First-principles data

## Ta₂Pt (space group Fmmm)
r²SCAN results
volume of the conventional unit cell: 202.3 Å³
number of formula units Z: 4
volume per atom: 16.86 Å³

## Rh3Pt3Au2Zn4 (space group I4/mmm)
r²SCAN results
volume of the conventional unit cell (Z = 2): 347.6 Å³

## CsK2AsO4 (space group I-42m)
r²SCAN results
unit-cell volume (16 atoms): 322.1 Å³
volume per atom: 20.13 Å³

## K₂TaRuO₆ (space group Fm-3m)
PBEsol results
remark: not the ground state; doubtful: the cells may be in different spin or electronic states, so their differences needn't come from the stated change
volume of the conventional unit cell: 483.0 Å³
number of atoms in the cell: 40
volume per atom: 12.07 Å³

## WOs8Pd (space group Amm2)
PBE results
conventional cell volume: 289.8 Å³
number of formula units Z: 2

## RbMnCmWO6 (space group P21)
r2SCAN+U results
unit cell volume: 286.4 Å³
number of atoms in the cell: 20

## SrNbO2N (space group Ima2)
r²SCAN results
unit cell volume: 263.6 Å³
number of atoms in the cell: 20

## FeCoNi (space group Pnma)
PBEsol results
cell volume V: 127.5 Å³
number of formula units Z: 4